vdW-DF2 predicts that monoclinic RuTi2Si2 [C2/m] has a unit cell volume of 155.8 Å³ and a number of formula units Z of 2. r2SCAN predicts that trigonal Al3Cu5Ni4 [P3m1] has a cell volume (Z = 1) of 138.6 Å³ and a volume per atom of 11.55 Å³. PBEsol predicts that orthorhombic Ag5Cu [Cmmm] has a volume of the conventional unit cell of 189.7 Å³ and a number of formula units Z of 2. r2SCAN predicts that tetragonal AlSc2 [I4/mmm] has a unit-cell volume of 127.5 Å³, a number of atoms in the cell of 6 and a volume per atom of 21.25 Å³. r2SCANh gives triclinic Al4BeMgAgLi3Se2S8 [P1] a volume of the conventional unit cell of 1630 Å³, a number of atoms in the cell of 80 and a volume per atom of 20.37 Å³. rev-vdW-DF2 gives WS2 [Pa-3] a conventional cell volume (12 atoms) of 205.1 Å³ and a volume per atom of 17.09 Å³. MS2 gives monoclinic Mo3Cr4 [C2/m] a conventional cell volume of 184.5 Å³ and a number of atoms in the cell of 14. r2SCAN+rVV10 predicts that orthorhombic Al6Sr2O11 [Pnnm] has a conventional cell volume of 892.2 Å³, a number of atoms in the cell of 76 and a volume per atom of 11.74 Å³. PBE predicts that rhombohedral Al2FeB6 [R-3m] has a conventional cell volume (hexagonal axes, 27 atoms) of 221.5 Å³ and a volume per atom of 8.203 Å³. PBE predicts that TaTiCo6 [P-6m2] has a unit cell volume (8 atoms) of 93.96 Å³ and a volume per atom of 11.74 Å³. r2SCAN+SOC predicts that orthorhombic Au3YCa2 [Cmmm] has a unit cell volume of 277.4 Å³ and a number of formula units Z of 2. r2SCAN gives RbKSi2 [P-42c] a unit cell volume of 2126 Å³, a number of formula units Z of 16 and a volume per atom of 33.22 Å³. PBEsol predicts that monoclinic Ge7S2Se2Te3 [C2/m] has a cell volume V of 633.9 Å³, a number of atoms in the cell of 28 and a volume per atom of 22.64 Å³. HSE06 predicts that orthorhombic Si2B2O7 [Pmn21] has a cell volume V of 247.7 Å³ and a number of formula units Z of 2. PET-OMat-S (machine-learned potential) gives hexagonal Ni2Co2SiGe [P-6m2] a conventional cell volume of 67.52 Å³, a number of formula units Z of 1 and a volume per atom of 11.25 Å³. PBEsol gives tetragonal Ca4OF6 [P42/nmc] a conventional cell volume of 314.1 Å³, a number of atoms in the cell of 22 and a volume per atom of 14.28 Å³. WC predicts that tetragonal TiGe2 [I4/mmm] has a unit cell volume (6 atoms) of 95.04 Å³. revTPSS predicts that tetragonal SnRb2Cl4I2 [I4/mmm] has a volume of the conventional unit cell (Z = 2) of 650.3 Å³. PBEsol predicts that rock-salt LaSe [Fm-3m] has a volume of the unit cell of 218.1 Å³, a number of atoms in the cell of 8 and a volume per atom of 27.26 Å³. r2SCAN predicts that Ca(BF4)Br [R3m] has a unit-cell volume (hexagonal axes) of 388.9 Å³, a number of formula units Z of 3 and a volume per atom of 18.52 Å³. r2SCAN+rVV10 gives monoclinic MoBiO4 [P21/c] a conventional cell volume of 322.3 Å³ and a number of formula units Z of 4. r2SCAN+rVV10 predicts that rhombohedral SnLa2SrO6 [R3] has a conventional cell volume (hexagonal axes) of 464.9 Å³ and a number of formula units Z of 3. SG4 gives cubic Zn3CuBa [Pm-3m] a unit cell volume of 106.4 Å³ and a number of formula units Z of 1. PET-OMat-S (machine-learned potential) gives thiospinel Ti2LiS4 a unit cell volume of 1050 Å³ and a number of formula units Z of 8. MACE-MPA-0 (machine-learned potential) predicts that Pb2ZrSnO6 [P4/mmm] has a conventional cell volume of 144.3 Å³ and a number of atoms in the cell of 10. r2SCAN gives cubic Al5Se8 [F-43m] a cell volume of 1139 Å³ and a number of atoms in the cell of 52. PBE predicts that orthorhombic NiYb2Si [Amm2] has a unit-cell volume of 172.6 Å³ and a number of formula units Z of 2. PBEsol predicts that monoclinic AlSc2BN4 [Pm] has a unit cell volume of 81.00 Å³ and a number of formula units Z of 1. RPBE predicts that Sc3InN4 [P4/mmm] has a unit-cell volume (8 atoms) of 97.81 Å³. PET-OMAD-S (machine-learned potential) predicts that trigonal ZrSi5C6 [P3m1] has a volume of the unit cell of 135.2 Å³ and a number of formula units Z of 1. r2SCAN predicts that tetragonal InMg2SrGe [I4mm] has a cell volume V of 254.9 Å³, a number of formula units Z of 2 and a volume per atom of 25.49 Å³. PBEsol gives tetragonal SnInCu2Au2 [I4mm] a unit cell volume (Z = 2) of 210.3 Å³.